DFT results

r2SCAN+rVV10 run on Pm-3m thorium monotelluride (110)/P6_3mc molybdenum mononitride (10-10) stack finished: work of separation = 3.13 J/m², shortest distance across = 2.17 Å, contact potential = -1.74 eV
r2SCAN+rVV10 run on Pca2_1 hafnium oxide (100)/Fm-3m rubidium hexachlorostannate (100) stack finished: work of separation = 0.320 J/m², shortest distance across = 2.87 Å, interface dipole = 1.78 eV
r2SCAN+rVV10 run on Pnma calcium zirconate (010)/C2/m alumina (100) stack finished: work of separation = 2.01 J/m², shortest distance across = 1.91 Å, interface dipole = -1.06 eV
r2SCAN+rVV10 run on P-3m1 Ta2C(10-10) on Pmmn Cu3Al(100) finished: work of separation = 4.14 J/m², shortest distance across = 2.48 Å, contact potential = -0.56 eV